- AgNpO5Se (P-1, #2), 237Np Mössbauer effect: r²SCAN average isomer shift relative to NpAl2 -24 mm/s